r2SCAN meta-GGA predicts that Co3La2Te (R-3m) has a conventional cell volume (hexagonal axes) of 447.5 Å³ and a number of atoms in the cell of 18.
HSE06 hybrid DFT predicts that BaYCuS3 (Cmcm) has a unit cell volume (24 atoms) of 556.1 Å³ and a volume per atom of 23.17 Å³.
MACE-MPA-0+D3(BJ) (machine-learned potential) gives Nb2AuCuAg4Te8 (I-4m2) a volume of the conventional unit cell (32 atoms) of 943.9 Å³.
r2SCAN meta-GGA predicts that Cu4CaP2 (P4_2/mnm) has a cell volume of 198.4 Å³, a number of atoms in the cell of 14 and a volume per atom of 14.17 Å³.
SOGGA gives TlLa5Se2S2 (Cm) a cell volume V of 541.3 Å³, a number of formula units Z of 2 and a volume per atom of 27.06 Å³.
r2SCAN meta-GGA gives half-Heusler PbPtZr a cell volume (Z = 4) of 270.1 Å³.
optPBE-vdW predicts that ZnCuAs (Cmcm) has a volume of the unit cell of 207.0 Å³ and a number of atoms in the cell of 12.
r2SCAN meta-GGA gives Ti2Nb5 (I4/mmm) a unit-cell volume (Z = 2) of 250.0 Å³.
DFT (PBE) predicts that monoclinic thorium dicarbide has a cell volume V of 187.7 Å³ and a number of atoms in the cell of 12.
DFT-LDA predicts that Al6CuCoMo (I4mm) has a cell volume V of 282.9 Å³ and a number of formula units Z of 2.
rigid-ion Morse (force field) predicts that forsterite (dimagnesium silicate) (Pnma) has a unit cell volume of 296.4 Å³ and a number of atoms in the cell of 28.
r2SCAN meta-GGA predicts that MgLu3N (Pm-3m) has a cell volume (Z = 1) of 105.5 Å³.
DFT-LDA predicts that tantalum diboride (TaB2) (Pmmn) has a cell volume (Z = 2) of 60.51 Å³.
r2SCAN meta-GGA predicts that LaBa4O5 (I4/m) has a unit-cell volume of 405.2 Å³ and a number of atoms in the cell of 20.
PET-OMat-S (machine-learned potential) gives Si6Ge5Sn (P3m1) a unit cell volume of 274.4 Å³ and a number of atoms in the cell of 12.
r2SCAN meta-GGA predicts that HgZn3Se3Te (Imm2) has a unit-cell volume of 824.2 Å³ and a number of formula units Z of 4.